DFT results

InSe₄Ta (C2/m) by r2SCAN+rVV10 → In-site V_zz 13.6 ×10²¹ V/m², η of the EFG at In 0.16, modulus of the indium nuclear quadrupole coupling e²Qq/h 254 MHz, highest NQR transition frequency for In 42.2 MHz, Ta-site V_zz 8.29 ×10²¹ V/m², η of the EFG at Ta 0.87
Mg₂NOSc₆ (Fm3̄m) by DFT (r2SCAN) → N-site V_zz 0.00 ×10²¹ V/m²
InSn₅Sr₂ (Immm) by DFT (r2SCAN) → Sr-site V_zz 6.77 ×10²¹ V/m², η of the EFG at Sr 0.11, modulus of the strontium nuclear quadrupole coupling e²Qq/h 49.9 MHz, highest NQR transition frequency for Sr 8.31 MHz, In-site V_zz -6.67 ×10²¹ V/m², η of the EFG at In 0.57
C₂₈H₂₈Br₂N₂O₁₂ (P1̄) by r2SCAN+rVV10 → N-site V_zz 2.12 ×10²¹ V/m², η of the EFG at N 0.32, modulus of the nitrogen nuclear quadrupole coupling e²Qq/h 1.05 MHz, highest NQR transition frequency for N 0.871 MHz, Br-site V_zz 76.9 ×10²¹ V/m², η of the EFG at Br 0.16
TlAgTcCl6 (P-31c) by r2SCAN+rVV10 → Tl-site V_zz -1.15 ×10²¹ V/m², η of the EFG at Tl 0.09, Ag-site V_zz 2.25 ×10²¹ V/m², η of the EFG at Ag 0.00, Tc-site V_zz 0.148 ×10²¹ V/m², η of the EFG at Tc 0.92
PuRbSe₄ (P4/nbm) by r2SCAN+rVV10 → Rb-site V_zz -3.35 ×10²¹ V/m², η of the EFG at Rb 0.00, modulus of the rubidium nuclear quadrupole coupling e²Qq/h 10.8 MHz, highest NQR transition frequency for Rb 5.41 MHz, Se-site V_zz 53.9 ×10²¹ V/m², η of the EFG at Se 0.14
F₈Ni₂Sr (C2) by r2SCAN+U → Sr-site V_zz -2.81 ×10²¹ V/m², η of the EFG at Sr 0.85, modulus of the strontium nuclear quadrupole coupling e²Qq/h 20.7 MHz, highest NQR transition frequency for Sr 3.24 MHz, Ni-site V_zz -6.24 ×10²¹ V/m², η of the EFG at Ni 0.49
HfSnTi₂ (P4/mmm) by DFT (r2SCAN) → Hf-site V_zz -17.0 ×10²¹ V/m², η of the EFG at Hf 0.00, modulus of the hafnium nuclear quadrupole coupling e²Qq/h 1385 MHz, highest NQR transition frequency for Hf 297 MHz, Ti-site V_zz -5.69 ×10²¹ V/m², η of the EFG at Ti 0.01
AsEu₂I (R3̄m) by r2SCAN+rVV10 → Eu-site V_zz 5.06 ×10²¹ V/m², η of the EFG at Eu 0.00, modulus of the europium nuclear quadrupole coupling e²Qq/h 111 MHz, highest NQR transition frequency for Eu 33.2 MHz, As-site V_zz 2.80 ×10²¹ V/m², η of the EFG at As 0.00
Au8Zn2Ga (C2/m) by DFT (r2SCAN) → Zn-site V_zz 3.29 ×10²¹ V/m², η of the EFG at Zn 0.12, modulus of the zinc nuclear quadrupole coupling e²Qq/h 9.70 MHz, highest NQR transition frequency for Zn 2.90 MHz, Ga-site V_zz 7.86 ×10²¹ V/m², η of the EFG at Ga 0.95
Na2YIO6 (P21/c) by DFT (r2SCAN) → Na-site V_zz -0.68 ×10²¹ V/m², η of the EFG at Na 0.18, modulus of the sodium nuclear quadrupole coupling e²Qq/h 1.71 MHz, highest NQR transition frequency for Na 0.862 MHz, Y-site V_zz 1.85 ×10²¹ V/m², η of the EFG at Y 0.90
MnTeSe4 (P2/m) by r2SCAN+rVV10 → Mn-site V_zz 0.81 ×10²¹ V/m², η of the EFG at Mn 0.51, modulus of the manganese nuclear quadrupole coupling e²Qq/h 6.46 MHz, highest NQR transition frequency for Mn 1.85 MHz, Te-site V_zz 6.31 ×10²¹ V/m², η of the EFG at Te 0.01
F₅Fr₂KOZr (I4mm) by DFT (r2SCAN) → Zr-site V_zz -10.6 ×10²¹ V/m², η of the EFG at Zr 0.00, modulus of the zirconium nuclear quadrupole coupling e²Qq/h 45.3 MHz, highest NQR transition frequency for Zr 13.6 MHz, O-site V_zz -4.48 ×10²¹ V/m², η of the EFG at O 0.00
Co₃Gd₂Si₅ (Ibam) by DFT (r2SCAN) → Gd-site V_zz 3.51 ×10²¹ V/m², η of the EFG at Gd 0.12, modulus of the gadolinium nuclear quadrupole coupling e²Qq/h 108 MHz, highest NQR transition frequency for Gd 54.0 MHz
Cr₆V₂W (R3̄) by DFT (r2SCAN) → V-site V_zz 0.93 ×10²¹ V/m², η of the EFG at V 0.00, modulus of the vanadium nuclear quadrupole coupling e²Qq/h 1.17 MHz, highest NQR transition frequency for V 0.251 MHz, W-site V_zz 7.38 ×10²¹ V/m², η of the EFG at W 0.00
Co₅Fe (C2/m) by DFT (r2SCAN) → Fe-site V_zz 1.01 ×10²¹ V/m², η of the EFG at Fe 0.15